1. PdRb2H6 in No. 225: LDA+SOC cell volume V 565.1 Å³, number of atoms in the cell 36